Simulation summary

Crystal  Symmetry  System  Functional  Remark  Result
Na2TlMnO4  P2/m  -  r²SCAN+U  -  hull distance 79 meV atom⁻¹; volumetric mass density 6.32 g cm⁻³; energy of formation including the spin-orbit interaction -1.578 eV per atom
Cs2EuNb6Br18  R-3  -  r²SCAN+rVV10  -  shear elastic modulus 14.3 GPa; modulus of elasticity 36.0 GPa; negative ratio of transverse to axial strain 0.26; volumetric mass density 5.17 g cm⁻³; bulk modulus B 24.8 GPa; Ranganathan–Ostoja-Starzewski anisotropy index 0.60
SrLaScO4  Cmc21  hole transport  r²SCAN + spin-orbit coupling  -  Seebeck coefficient α for a doping density of 1e+18/cm³ at 900 K 807 uV/K; Seebeck coefficient α for a doping density of 1e+19/cm³ at 900 K 609 uV/K; Seebeck coefficient α for a doping density of 1e+20/cm³ at 900 K 411 uV/K; Seebeck coefficient α for a doping density of 1e+21/cm³ at 900 K 222 uV/K
rhombohedral GeSb2Te4(0001) covered by tetragonal TiAlN2(001) [rock salt (100)]  -  -  r²SCAN+rVV10  -  shortest interfacial contact distance 2.93 Å
SrLuZn2Ga2  P-3m1  -  r²SCAN+rVV10  doubtful: it includes the strain energy of another functional's geometry  E_f -0.55 eV per atom
Ba3Cr2PuO9  P-3m1  -  HSE  -  theoretical Eg^dir 2.28 eV
Fr2MgH4  I4/mmm  -  r²SCAN  -  average net Bader charge per Fr atom 0.76 e; average net Bader charge per Mg atom 1.64 e; average net Bader charge per H atom -0.79 e
Ba2BN2F  Pnma  O substituting for F  r²SCAN with HSE06 band edges  further charges may be stable  zero-phonon energy for electron capture at a centre of charge 0 3.09 eV; reorganization energy for electron capture by the q = 0 defect 0.57 eV; avg. phonon energy (e⁻ capture at q = 0) 45 meV; lower limit on the Huang–Rhys factor for electron capture by a center of charge 0 12.7; classical electron capture barrier for charge state 0 2.78 eV; emission peak energy for radiative electron capture in charge state 0 2.52 eV
Sr3MgSb2O9  P-3m1  -  r²SCAN  -  average electronic contribution to the dielectric constant 3.71
TaTi3Si2Ge2  Pmm2  neutral Si vacancy (site 2 of 2), 32-atom cell  HSE  -  average DOS within approximately ±0.4 eV of the Fermi level 0.450 states/eV per atom
Sc2ZrAl5  I4/mmm  neutral Zr-site vacancy, 32-atom cell, from the pure elements  PET-OMat-S (machine-learned potential)  -  formation energy E_f 2.72 eV
Mg2CoPt9  P4/mmm  -  r²SCAN  -  density of states at the Fermi energy 0.76 per eV per atom